Computed values

Formula; Symmetry; Case; Theory; Remark; Result
Cu2MnGeTe4; I-42m; -; r²SCAN+rVV10; -; magnetic moment per atom 0.00 Bohr magnetons per atom
tetragonal gallium orthovanadate; I4̄; -; HSE06; -; computed lowest direct bandgap 5.477 eV
tetragonal VCr₇; P4/mmm; -; TPSS; -; electronic density of states near the Fermi level (within about 0.2 eV) 0.578 states/eV per atom
rhombohedral yttrium tribromide; R3̄; holes; HSE06+SOC; -; "S (900 K, doping 1e+18 cm⁻³) 715 μV K⁻¹; S (900 K, doping 1e+19 cm⁻³) 517 μV K⁻¹; S (900 K, doping 1e+20 cm⁻³) 322 μV K⁻¹; S (900 K, doping 1e+21 cm⁻³) 146 μV K⁻¹"
crystalline MoTiN₂/a-ZrO₂ gate stack, with 2 O/nm² at the interface; -; -; r2SCAN; a learned potential made the glass; "vacuum work function of the electrode cleaved from the insulator 4.713 eV; rigid work of separation 3.514 J/m^2"
orthorhombic BaNdGaO₄; P2₁2₁2₁; Zr substitutional on Nd (Zr(Nd)); HSE06; 4f levels left out; "(+/−) transition level above the valence band 4.11 eV; (+/−) transition level below the conduction band 1.37 eV"
monoclinic LaY₅S₆; C2/m; -; r2SCAN; -; "La 5d partial density of states at the Fermi level per eV per La atom 0.80; La 4f partial density of states at the Fermi level per eV per La atom 0.22; Y 4d partial density of states at the Fermi level per eV per Y atom 0.76; S 3p partial density of states at the Fermi level per eV per S atom 0.077"
tetragonal ScZrCoRu; P4mm; -; r2SCAN; -; "volume magnetization μ0M 0.074 T; DOS spin polarization at EF 28 %"
monoclinic Ba₃Sr₄Au₂; C2/m; -; r2SCAN; -; "Ba 5d partial density of states at the Fermi level per eV per Ba atom 0.89; Sr 4d partial density of states at the Fermi level per eV per Sr atom 0.51; Au 5d partial density of states at the Fermi level per eV per Au atom 0.021"
Ti8VCr3Sn4; P-43m; double counting: fixed, bands: pbesol, kelvin: 600; PBEsol+DMFT at 600 K with a fixed double counting, paramagnetic; -; "paramagnetic DMFT band gap 0.0 eV; correlation-induced mass enhancement calculated with DMFT 2.41; Sommerfeld parameter γ per f.u. in dynamical mean-field theory (DMFT) 106.4 mJ/(mol K²); long-time μ_loc (DMFT) 1.95 μB; DMFT instantaneous local magnetic moment 2.86 μB"
orthorhombic ZrCuZn; Immm; -; r2SCAN; -; D(EF) 0.53 per eV per atom
orthorhombic Ge₂S₄F; Cmcm; -; r²SCAN+rVV10; -; "theoretical density 3.62 g/cm^3; decomposition energy ΔEd (compound minus competing phases) 171 meV atom⁻¹; cohesive energy 3.63 eV/atom; Fermi-level density of states 0.19 per eV per atom"
BaCaO2; P4/nmm; -; r2SCAN; -; formation energy from the elements -2.88 eV/atom
orthorhombic Tl₃AlCl₆; Cmc2₁; -; r²SCAN+rVV10; -; computed lowest direct bandgap including spin-orbit interaction 3.63 eV
melt-quenched amorphous Si₃₈.₃Sr₂.₄O₁₉.₅N₃₉.₇; -; -; r²SCAN+rVV10; a learned potential made the glass; "Cahill-Watson-Pohl minimum thermal conductivity at room temperature 1.4 W/m·K; high-temperature k_min from the Cahill model 1.9 W/m·K; longitudinal acoustic (LA) sound velocity vLA 8.21 km s⁻¹; vT 4.76 km s⁻¹"
RhAg2Zn5; I4/mmm; -; r2SCAN; -; "electric field gradient (EFG) Vzz at rhodium nuclei -1.38 ×10²¹ V/m²; electric field gradient asymmetry η at the rhodium nucleus 0.00; electric field gradient (EFG) Vzz at silver nuclei 3.33 ×10²¹ V/m²; electric field gradient asymmetry η at the silver nucleus 0.00"
YIn11N12; P3m1; -; Boltzmann equation in r²SCAN+rVV10; -; mean phonon Γ/ω at room temperature (r2SCAN BTE) 0.32 %
trigonal Cu₂Al₃; P3̄m1; Ni substitutional on Al (Ni(Al)) (11-fold site), 1 in 18; r2SCAN; -; electronic density of states near the Fermi level (within about 0.4 eV) 0.228 states/eV per atom
LiFeF6; R-3; -; r2SCAN; -; magnetic moment per atom 0.38 Bohr magnetons per atom
tetragonal SrRh₂B₂; I4/mmm; -; r2SCAN; -; "spectral reflectance R(λ) at 450 nm 35 %; spectral reflectance R(λ) at 550 nm 39 %; spectral reflectance R(λ) at 633 nm 39 %; spectral reflectance R(λ) at 650 nm 38 %"
orthorhombic La₂Ir₅Si₄; Fmmm; -; r2SCAN; -; mean imaginary part of the interband dielectric function from 800 to 2500 nm 22
RaHfAs2; R-3m; -; r²SCAN+rVV10; -; "wavelength of the reflectance dip 440 nm; reflectivity at the bottom of the spectral dip 28 %"
Fe5Co4Ge; C2/m; compare: elements; BEEF-vdW; -; "DFT formation energy E_form (BEEF-vdW) -0.116 eV/atom; standard deviation σ_BEEF of the formation energy E_f 0.047 eV/atom"
orthorhombic La₃ScO₆; Cmc2₁; no spin; r²SCAN+U; -; theoretical density 5.68 g/cm^3